Calculated properties

Crystal, Space group, Functional, Heat of formation [eV/atom]
KScCl₄, #63, r²SCAN+rVV10, -2.4